First-principles data

La2Pt4ZnSi3 (P-4m2) was studied in r²SCAN, where its ρλ product along the least favorable axis equals 43.7 ×10⁻¹⁶ Ω m².
Within r²SCAN, TaRh6Pt5 (Cmmm) is found to have a ρλ product along the least favorable axis of 9.75 ×10⁻¹⁶ Ω m².